Calculated properties

Task: estimate the r2SCAN meta-GGA result for SmPdPb in P-62m, hexagonal (remark: 4f levels left out).
Answer: calculated band gap 0.00 eV

Task: estimate the r2SCAN meta-GGA result for Ra2InO3Br in P4/nmm, tetragonal.
Answer: average Bader charge of Ra 1.58 e, average Bader charge of In 1.82 e, average Bader charge of O -1.40 e and average Bader charge of Br -0.78 e

Q: What does r2SCAN + spin-orbit coupling give for CdZnTe2 in P3m1, trigonal?
A: The 600 K thermoelectric power (TEP) without doping is -571 μV K⁻¹ and the 900 K thermoelectric power (TEP) without doping is -398 μV K⁻¹.

Task: estimate the r2SCAN meta-GGA result for La2HfIr4Ge3 in P-4m2.
Answer: electric field gradient Vzz at La 6.06 ×10²¹ V/m², EFG asymmetry parameter η at the La site 0.56, La quadrupolar coupling magnitude 30.2 MHz, maximum lanthanum nuclear quadrupole resonance (NQR) frequency 6.26 MHz and EFG asymmetry parameter η at the Hf site 0.00

Q: What does r2SCAN meta-GGA give for Ta2PtSn3 in P-4m2, tetragonal?
A: The E_f is 0.12 eV atom⁻¹.

Task: estimate the r2SCAN meta-GGA result for HfTiB4 in P6/mmm, hexagonal.
Answer: energy below which phonons contribute half of the electrical resistivity at 77 K 21 meV

Q: What does r2SCAN+rVV10 with HSE06 band edges give for N on S's site in SiSeS in P21/c?
A: The zero-phonon line for electron capture in charge state 0 is 2.66 eV, the structural relaxation energy after a defect of charge 0 captures an electron is 0.32 eV, the average phonon energy ⟨ħω⟩ for electron trapping at a defect of charge 0 is 68 meV, the lower-bound estimate of the Huang–Rhys parameter S for electron trapping in charge state 0 is 4.7, the classical activation energy for non-radiative electron capture by a centre of charge 0 is 4.26 eV and the PL peak position for radiative electron capture by the 0 charge state is 2.34 eV.

Q: What does r2SCAN meta-GGA give for GaAl8 in I4/mmm, tetragonal?
A: The density of states at the Fermi level is 0.37 per eV per atom.

Q: What does SG4 give for HfTa2C in Cmmm, orthorhombic (under uniaxial strain of +2% in the [100] direction)?
A: The atomic volume is 15.9 Å3/atom.

Task: estimate the r2SCAN meta-GGA result for PdGaF6 in P-1, triclinic.
Answer: square root of the a-axis mean-square displacement of Pd at 298 K 0.077 Å, root-mean-square displacement of palladium atoms along b at 298 K 0.076 Å, √⟨u_c²⟩ of Pd at 298 K 0.072 Å, square root of the a-axis mean-square displacement of Ga at 298 K 0.083 Å, root-mean-square displacement of gallium atoms along b at 298 K 0.079 Å and √⟨u_c²⟩ of Ga at 298 K 0.078 Å

Q: What does r2SCAN meta-GGA give for Hf3Sn in I4/mmm, tetragonal?
A: The average Bader volume per Hf atom is 19.6 Å^3 and the average Bader volume per Sn atom is 28.2 Å^3.

Task: estimate the r2SCAN meta-GGA result for Sc2CuGa3 in Pmm2, orthorhombic.
Answer: atomic volume 17.0 Å3/atom

Task: estimate the GGA-PBEsol result for Cr8Rh in I4/mmm, tetragonal.
Answer: electronic DOS in a window of about ±0.4 eV centered on the Fermi energy 1.056 states/eV per atom

Task: estimate the r2SCAN meta-GGA result for AuSc4Se2S in P2/m, monoclinic.
Answer: color coordinate L* 73, a* coordinate in CIELAB color space -4, CIELAB b* 11 and chroma in the CIE L*a*b* colour space 11

Task: estimate the r2SCAN meta-GGA result for Sc3AuAl3Sn2 in P-62m.
Answer: bulk modulus B 88 GPa

Q: What does r2SCAN with HSE06's shift give for a-Ge44S36Sb20 (remark: a learned potential made the glass; this method failed a lab check: Tauc gap, between like materials)?
A: The calculated optical band gap Eg from the Tauc plot is 0.464 eV.

Q: What does r2SCAN meta-GGA give for HfPdAl in Pnma, orthorhombic?
A: The E_f is -0.72 eV atom⁻¹.

Task: estimate the r2SCAN meta-GGA result for Hg2Cd4SeTe5 in P3m1, trigonal.
Answer: lowest Γ-point phonon frequency excluding acoustic modes (imaginary reported as negative) 15.43 1/cm, Tr(κL)/3 at 300 K 1.339 W/(m·K) and mean κ_lat of the monoisotopic crystal at T = 300 K 1.347 W/(m·K)

Q: What does r2SCAN+rVV10 give for Rb2ScPuSe4 in P2/m, monoclinic?
A: The m*h,b is 0.27 m0, the mh at 5° to [100] is 0.85 m0 and the mh at 5° to the (001) plane normal is 5.0 m0.

Q: What does r2SCAN+rVV10 give for PbIBr in P3m1, trigonal?
A: The density of states effective mass for electrons is 0.47 m0, the electron effective density of states (Nc) at 300 K is 8.2e+18 cm^-3, the energy separation to the next conduction band is 1.15 eV, the mh* is 1.2 m0, the density-of-states mass md* for holes is 2.0 m0 and the VB effective density of states at 300 K is 7.2e+19 cm^-3.

Q: What does GGA-PBEsol give for BeMg2CdTe4 in Cm, monoclinic?
A: The bulk modulus B is 41 GPa.

Task: estimate the r2SCAN meta-GGA result for Ba4Pt3Ag in Pmm2, orthorhombic.
Answer: G 16.2 GPa, Young's modulus E 43.0 GPa, Poisson coefficient 0.32, density ρ 8.34 g/cm³, incompressibility K 40.3 GPa and elastic anisotropy (universal index) 0.17

Q: What does r2SCAN meta-GGA give for Nd2MgNi2 in P4/mbm, tetragonal?
A: The G is 25 GPa and the Young's modulus E is 67 GPa.

Task: estimate the r2SCAN meta-GGA result for Sc4PtZn3 in Pmmm, orthorhombic.
Answer: G 52.5 GPa, Young's modulus E 133 GPa, Poisson coefficient 0.27, density ρ 6.52 g/cm³, incompressibility K 95.2 GPa and elastic anisotropy (universal index) 0.94